Computed values

At the r²SCAN level, Zr3LaF15 (R3m, rhombohedral) shows a max. phonon frequency of 680 cm^-1 and a highest long-wavelength LO phonon frequency ωLO of 659 cm^-1.
According to r2SCAN+U, CrCuF6 (R-3, rhombohedral) has a max. phonon frequency of 678 cm^-1, a highest long-wavelength LO phonon frequency ωLO of 678 cm^-1, an average phonon frequency of 316 cm^-1, a TD derived from the average phonon frequency of 606 K, a maximum phonon gap width Δω_max of 0 cm^-1 and a zero-point vibrational energy (ZPVE) of 58.7 meV per atom.
According to r²SCAN, LuNbO4 (P2/c) has a max. phonon frequency of 854 cm^-1, a highest long-wavelength LO phonon frequency ωLO of 841 cm^-1, an average phonon frequency of 365 cm^-1, a TD derived from the average phonon frequency of 700 K, a maximum phonon gap width Δω_max of 0 cm^-1 and a zero-point vibrational energy (ZPVE) of 67.9 meV per atom.
According to r2SCAN+rVV10, CuYCaTeSe2 (Cmcm, orthorhombic) has a max. phonon frequency of 237 cm^-1 and a highest long-wavelength LO phonon frequency ωLO of 237 cm^-1.
At the r²SCAN level, InBi3Ba4O12 (Im-3m, cubic) (remark: has imaginary modes; may be too low, without LO-TO splitting) shows a max. phonon frequency of 640 cm^-1.
At the r²SCAN level, Er2OS2 (P21/c, monoclinic) shows a max. phonon frequency of 539 cm^-1, an average phonon frequency of 231 cm^-1, a TD derived from the average phonon frequency of 442 K, a maximum phonon gap width Δω_max of 70 cm^-1, a zero-point vibrational energy (ZPVE) of 42.9 meV per atom and a constant-volume specific heat capacity at 298 K of 0.266 kJ/(kg K).
At the r²SCAN level, celsian (barium aluminosilicate) shows a max. phonon frequency of 1138 cm^-1, a highest long-wavelength LO phonon frequency ωLO of 1138 cm^-1, an average phonon frequency of 486 cm^-1, a TD derived from the average phonon frequency of 932 K, a maximum phonon gap width Δω_max of 173 cm^-1 and a zero-point vibrational energy (ZPVE) of 90.3 meV per atom.
At the r²SCAN level, ReCaBa2O6 (P-1, triclinic) (remark: has imaginary modes; may be too low, without LO-TO splitting) shows a max. phonon frequency of 810 cm^-1.
At the r²SCAN level, SrYAgSe2S (Cmcm) shows a max. phonon frequency of 288 cm^-1, a highest long-wavelength LO phonon frequency ωLO of 279 cm^-1, an average phonon frequency of 135 cm^-1, a TD derived from the average phonon frequency of 258 K, a maximum phonon gap width Δω_max of 0 cm^-1 and a zero-point vibrational energy (ZPVE) of 25.0 meV per atom.
At the r²SCAN level, Ag5Ba (P6/mmm, hexagonal) shows a max. phonon frequency of 180 cm^-1, an average phonon frequency of 91 cm^-1, a TD derived from the average phonon frequency of 175 K, a maximum phonon gap width Δω_max of 0 cm^-1, a zero-point vibrational energy (ZPVE) of 16.9 meV per atom and a constant-volume specific heat capacity at 298 K of 0.217 kJ/(kg K).
According to r²SCAN, MnLaOSe2 (C2/m, monoclinic) has a max. phonon frequency of 521 cm^-1, an average phonon frequency of 181 cm^-1, a TD derived from the average phonon frequency of 347 K, a maximum phonon gap width Δω_max of 39 cm^-1, a zero-point vibrational energy (ZPVE) of 33.6 meV per atom and a constant-volume specific heat capacity at 298 K of 0.313 kJ/(kg K).
At the r²SCAN level, A-type yttrium oxide (P-3m1, trigonal) shows a max. phonon frequency of 649 cm^-1, a highest long-wavelength LO phonon frequency ωLO of 649 cm^-1, an average phonon frequency of 315 cm^-1, a TD derived from the average phonon frequency of 605 K, a maximum phonon gap width Δω_max of 0 cm^-1 and a zero-point vibrational energy (ZPVE) of 58.6 meV per atom. Measurements on Y2O3 (Ia-3) find a Debye temperature of 451 K.
At the r2SCAN+rVV10 level, HgAg2GeSe3S (Cm, monoclinic) (remark: has imaginary modes; may be too low, without LO-TO splitting) shows a max. phonon frequency of 373 cm^-1.
At the r2SCAN+U level, CaVF4 (I41md) shows a max. phonon frequency of 531 cm^-1, a highest long-wavelength LO phonon frequency ωLO of 531 cm^-1, an average phonon frequency of 265 cm^-1, a TD derived from the average phonon frequency of 508 K, a maximum phonon gap width Δω_max of 0 cm^-1 and a zero-point vibrational energy (ZPVE) of 49.2 meV per atom.
At the r²SCAN level, Al2GaInO6 (C2/c, monoclinic) shows a max. phonon frequency of 915 cm^-1, a highest long-wavelength LO phonon frequency ωLO of 915 cm^-1, an average phonon frequency of 426 cm^-1, a TD derived from the average phonon frequency of 817 K, a maximum phonon gap width Δω_max of 31 cm^-1 and a zero-point vibrational energy (ZPVE) of 79.2 meV per atom.
At the r2SCAN+rVV10 level, NbK3S4 (Pnma, orthorhombic) shows a max. phonon frequency of 472 cm^-1, a highest long-wavelength LO phonon frequency ωLO of 472 cm^-1, an average phonon frequency of 172 cm^-1, a TD derived from the average phonon frequency of 330 K, a maximum phonon gap width Δω_max of 231 cm^-1 and a zero-point vibrational energy (ZPVE) of 32.0 meV per atom.
At the r²SCAN level, Ti2Sn (P63/mmc) (remark: may be too low, without LO-TO splitting) shows a max. phonon frequency of 284 cm^-1.
According to r²SCAN, BaMn2O8 (Fddd, orthorhombic) has a max. phonon frequency of 1147 cm^-1, a highest long-wavelength LO phonon frequency ωLO of 1143 cm^-1, an average phonon frequency of 393 cm^-1, a TD derived from the average phonon frequency of 753 K, a maximum phonon gap width Δω_max of 423 cm^-1 and a zero-point vibrational energy (ZPVE) of 73.0 meV per atom.
According to r²SCAN, rubidium monofluorophosphate (Pnma, orthorhombic) has a max. phonon frequency of 1218 cm^-1, a highest long-wavelength LO phonon frequency ωLO of 1218 cm^-1, an average phonon frequency of 352 cm^-1, a TD derived from the average phonon frequency of 675 K, a maximum phonon gap width Δω_max of 282 cm^-1 and a zero-point vibrational energy (ZPVE) of 65.5 meV per atom.
At the r2SCAN+rVV10 level, ordered CdTe0.8Se0.2 (P3m1, trigonal) shows a max. phonon frequency of 192 cm^-1, an average phonon frequency of 104 cm^-1, a TD derived from the average phonon frequency of 200 K, a maximum phonon gap width Δω_max of 0 cm^-1, a zero-point vibrational energy (ZPVE) of 19.4 meV per atom and a constant-volume specific heat capacity at 298 K of 0.211 kJ/(kg K).
At the r²SCAN level, NbCaSbO6 (P-31c, trigonal) shows a max. phonon frequency of 728 cm^-1, a highest long-wavelength LO phonon frequency ωLO of 725 cm^-1, an average phonon frequency of 372 cm^-1, a TD derived from the average phonon frequency of 714 K, a maximum phonon gap width Δω_max of 52 cm^-1 and a zero-point vibrational energy (ZPVE) of 69.3 meV per atom.
At the r²SCAN level, IrCuSr3O6 (C2/c, monoclinic) shows a max. phonon frequency of 630 cm^-1, an average phonon frequency of 289 cm^-1, a TD derived from the average phonon frequency of 554 K, a maximum phonon gap width Δω_max of 0 cm^-1, a zero-point vibrational energy (ZPVE) of 53.7 meV per atom and a constant-volume specific heat capacity at 298 K of 0.370 kJ/(kg K).
According to r²SCAN, ordered NiGe0.75Si0.25 (P21/m, monoclinic) has a max. phonon frequency of 380 cm^-1, an average phonon frequency of 203 cm^-1, a TD derived from the average phonon frequency of 390 K, a maximum phonon gap width Δω_max of 16 cm^-1, a zero-point vibrational energy (ZPVE) of 37.8 meV per atom and a constant-volume specific heat capacity at 298 K of 0.380 kJ/(kg K).
At the r²SCAN level, AuCd-type IrMo shows a max. phonon frequency of 263 cm^-1, an average phonon frequency of 167 cm^-1, a TD derived from the average phonon frequency of 320 K, a maximum phonon gap width Δω_max of 0 cm^-1, a zero-point vibrational energy (ZPVE) of 31.0 meV per atom and a constant-volume specific heat capacity at 298 K of 0.164 kJ/(kg K).
According to r²SCAN, RhSr4O6 (R-3c, rhombohedral) (remark: may be too low, without LO-TO splitting) has a max. phonon frequency of 568 cm^-1.
According to r2SCAN+U, GaFeMn2O6 (P1, triclinic) has a max. phonon frequency of 665 cm^-1, a highest long-wavelength LO phonon frequency ωLO of 663 cm^-1, an average phonon frequency of 363 cm^-1, a TD derived from the average phonon frequency of 696 K, a maximum phonon gap width Δω_max of 0 cm^-1 and a zero-point vibrational energy (ZPVE) of 67.5 meV per atom.
At the r²SCAN level, BaPr2In2O7 (P42/mnm) shows a max. phonon frequency of 677 cm^-1, an average phonon frequency of 273 cm^-1, a TD derived from the average phonon frequency of 524 K, a maximum phonon gap width Δω_max of 0 cm^-1, a zero-point vibrational energy (ZPVE) of 50.8 meV per atom and a constant-volume specific heat capacity at 298 K of 0.332 kJ/(kg K).
At the r²SCAN level, Ru2Sb3P (Pm) (remark: may be too low, without LO-TO splitting) shows a max. phonon frequency of 381 cm^-1.
At the r²SCAN level, SrB4S7 (Pmn21, orthorhombic) shows a max. phonon frequency of 786 cm^-1, an average phonon frequency of 384 cm^-1, a TD derived from the average phonon frequency of 736 K, a maximum phonon gap width Δω_max of 77 cm^-1, a zero-point vibrational energy (ZPVE) of 71.4 meV per atom and a constant-volume specific heat capacity at 298 K of 0.621 kJ/(kg K).
According to r²SCAN, strontium fluorovanadate (P63/m, hexagonal) has a max. phonon frequency of 916 cm^-1, a highest long-wavelength LO phonon frequency ωLO of 916 cm^-1, an average phonon frequency of 341 cm^-1, a TD derived from the average phonon frequency of 654 K, a maximum phonon gap width Δω_max of 362 cm^-1 and a zero-point vibrational energy (ZPVE) of 63.4 meV per atom.
According to r²SCAN, W2Zn2SrBa3O12 (R3m, rhombohedral) has a max. phonon frequency of 828 cm^-1, an average phonon frequency of 298 cm^-1, a TD derived from the average phonon frequency of 572 K, a maximum phonon gap width Δω_max of 95 cm^-1, a zero-point vibrational energy (ZPVE) of 55.5 meV per atom and a constant-volume specific heat capacity at 298 K of 0.342 kJ/(kg K).
At the r²SCAN level, Fe2P-type dimanganese phosphide (P-62m, hexagonal) shows a max. phonon frequency of 443 cm^-1, an average phonon frequency of 239 cm^-1, a TD derived from the average phonon frequency of 459 K, a maximum phonon gap width Δω_max of 42 cm^-1, a zero-point vibrational energy (ZPVE) of 44.5 meV per atom and a constant-volume specific heat capacity at 298 K of 0.471 kJ/(kg K).